- MgCd3O4 (space group Cmmm), at 300 K: r²SCAN frequency below which heat is carried in 100 nm grains (50%) 78 cm-1, frequency below which heat is carried in 100 nm grains (90%) 239 cm-1